Calculated properties

PbBiMnO4 (Pbam, no. 55) | r2SCAN | total spin moment per formula unit: 0.00 μB
palmierite-type Ba3Nb2O8 (R-3m, no. 166) | r²SCAN+rVV10 | net magnetic moment: 0.00 μB per formula unit
SrGe7P10 (P1, no. 1) | PBEsol | total spin moment per formula unit: 0.00 μB
NaCu5Br12 (P-1) | r²SCAN+rVV10 | total magnetic moment per formula unit: 0.00 μB
TiReSe4 (P-6m2) | PBE | net magnetic moment: 0.27 μB/formula unit
Fe3S4 (triiron tetrasulfide) (Fd-3m, no. 227) | LDA | total spin moment per formula unit: 1.60 μB
NiSnO3 (R32) | HSE06 | magnetic moment: 0.00 μB/formula unit
PbSnSe2 (Pmn21, no. 31) | r²SCAN+rVV10 | total magnetic moment: 0.00 μB/formula unit
Nb5Se4 (I4/m, no. 87) | r²SCAN+rVV10 | magnetic moment: 0.00 μB per formula unit
MnIr2Ge (Fm-3m) | LDA (VWN) (remark: another spin order may be lower) | total magnetic moment per formula unit: 4.79 μB
SrGaAlTe4 (P4/nbm, no. 125) | r²SCAN+rVV10 | net moment per formula unit: 0.00 μB
MgAl2SiAs4 (I-4, no. 82) | r²SCAN+rVV10 | magnetic moment: 0.00 μB/formula unit
Eu3S4 (trieuropium tetrasulfide) (I-43d, no. 220) | PBEsol | magnetic moment: 19.00 μB per formula unit
Cs2NbO3Cl (P4mm, no. 99) | r²SCAN+rVV10 | net magnetic moment: 0.00 μB per formula unit
Ca2HoBiO6 (R3) | r2SCAN (remark: 4f moments left out) | magnetic moment: 0.00 μB per formula unit
Cu2InFeSe4 (I-42m, no. 121) | LDA (remark: other calculations of this phase find no net moment) | magnetic moment: 3.92 μB/formula unit
Tl2Rh2USe6 (C2/m, no. 12) | r²SCAN+rVV10 | net moment: 1.95 μB per formula unit
PuAsTe (P4/nmm, no. 129) | r²SCAN+rVV10 | net moment: 0.00 μB/formula unit
V2Fe3RuBeSi (Pmm2, no. 25) | r2SCAN | magnetic moment per formula unit: 0.00 μB
Sr4Ru7Sb8 (C2/m) | r2SCAN | total spin moment: 0.00 μB/formula unit
AuAsSe (Cm, no. 8) | r2SCAN | net magnetic moment: 0.00 μB/formula unit
CaZnVO4 (Imma) | r2SCAN (remark: another spin order may be lower) | total spin moment per formula unit: 1.00 μB
SrCd2As2 (P-3m1, no. 164) | r²SCAN+rVV10 | magnetic moment: 0.00 μB/formula unit
TlAgFeBr4 (I-4, no. 82) | r²SCAN+U+rVV10 | net moment per formula unit: 4.00 μB
YZrO2N (P63cm) | r2SCAN | total spin moment: 0.00 μB per formula unit
Zr6Ni2N (C2/m) | PBEsol | net magnetic moment: 0.00 μB per formula unit
NH4SiCl3 (R3c) | r²SCAN+D4 | total spin moment per formula unit: 0.00 μB
RhCoAl2 (Pm-3m, no. 221) | TASK | magnetic moment: 0.33 μB/formula unit
Ba2SrFeO6 (I4/m, no. 87) | vdW-DF-cx+SOC (remark: another spin order may be lower) | net magnetic moment: 4.02 μB per formula unit
Na2CuPS4 (I-42m, no. 121) | r²SCAN+rVV10 | total spin moment: 0.00 μB per formula unit
IrPt12Ga3 (P4/mmm, no. 123) | BEEF-vdW (remark: doubtful: a missing or small moment may come from starting with too little spin, or none) | net magnetic moment: 0.00 μB per formula unit
KC8 (Fddd) | r2SCAN | net moment: 0.00 μB per formula unit